DFT results

With PET-OMat-S (machine-learned potential), we obtain for PbMnAg2Se4 [I-42m] an elastic constant C44 of 9.37 GPa, a Poisson's ratio (Hill average) of 0.443, a longitudinal speed of sound in a polycrystal of 2.941 km/s, a transverse speed of sound in a polycrystal of 0.939 km/s and an elastic Debye temperature of 104.7 K.
With r²SCAN shifted to the HSE06 gap+SOC, we obtain for PbBa2Te3 [Immm] a refractive index at long wavelengths of 2.93, an electronic permittivity of 8.56, a refractive index at 589 nm of 3.77, a birefringence at long wavelengths of 0.303, a birefringence at 589 nm of 1.109 and an onset of direct absorption at 1 per μm of 1.86 eV.
With r²SCAN, we obtain for SmNaTe2 [R-3m] (remark: doubtful: the cell isn't fully relaxed) a density of states within about 0.2 eV of the Fermi level of 0.709 states/eV per atom, a mean Fermi velocity of 1.566 10⁵ m/s, a spin polarisation near the Fermi level of 78.98 % and a largest spin moment on one atom of 5.149 μB.
With r²SCAN, we obtain for AuAgPtPd [R3m] a field gradient Vzz (Pd) of -2.96 ×10²¹ V/m², a field gradient's asymmetry (Pd) of 0.00, a quadrupole coupling size (Pd) of 47.2 MHz, a highest NQR line (Pd) of 14.2 MHz, a field gradient Vzz (Ag) of -3.63 ×10²¹ V/m² and a field gradient's asymmetry (Ag) of 0.00.
Calculations on La6C2NSe3 [C2/m] with r²SCAN yield a colour CIELAB (L*) of 55, a colour CIELAB (a*) of 3, a colour CIELAB (b*) of -5 and a colour CIELAB (C*) of 6.
Calculations on the (110) face of NiPt4Co2Fe3 [Pmm2] (8.6 Å slab) with GGA-PBEsol yield a net moment of 1.46 μB per atom.
With r²SCAN, we obtain for Au3Zr3Mg2 [P6_3/mcm] a states at the Fermi level of 0.50 per eV per atom.
Calculations on RuNiTi2 [P4/mmm] with r²SCAN yield a states at the Fermi level per eV per atom of its element (Ti 3d) of 0.67, a states at the Fermi level per eV per atom of its element (Ni 3d) of 0.37 and a states at the Fermi level per eV per atom of its element (Ru 4d) of 0.19.
Calculations on a random solid solution of CdGexSi1−xP2 (x = 0.25) [I-42d] with HSE yield a computed band gap with spin-orbit coupling of 2.00 eV.
With r²SCAN+rVV10, we obtain for NaLi2NpBr6 [R3] a sizes of spin moments (with spin-orbit coupling, Np) of 3.63 μB.
With r²SCAN, we obtain for AgSeO4 [C2/c] (calculated at 300 K) a median speed (heat carriers along the best direction) of 1.9 km/s and a median lifetime (heat carriers along the best direction) of 9.3 ps.
Calculations on Ca4AsS2Cl [I4/mmm] with r²SCAN yield an electron density of states mass of 0.77 m_e, an effective density of conduction states at 300 K of 1.7e+19 per cm³, a distance to the next conduction band of 0.00 eV, a hole mass of 0.70 m_e, a hole density of states mass of 1.1 m_e and an effective density of valence states at 300 K of 2.9e+19 per cm³.
Calculations on Fe4O5 [Cmcm] with r²SCAN+U yield a shear modulus of 65 GPa and a Young's modulus of 176 GPa.
Calculations on Hg2CdTe2Se [Cmc2_1] with PET-OMAD-S (machine-learned potential) yield an elastic Debye temperature of 140.8 K.
Calculations on CdLuF5 [C2/c] with PBE0 yield an electronic permittivity of 2.11, a lowest optical vibration at Γ of 51 cm⁻¹ and a highest vibration at Γ, with the longitudinal shift of 572 cm⁻¹.
Calculations on Mo2W [Fmmm] with r²SCAN yield a density of 13.21 g/cm³, an energy above competing phases of 6 meV/atom, a cohesive energy of 6.41 eV/atom and a states at Fermi level of 0.48 per eV per atom.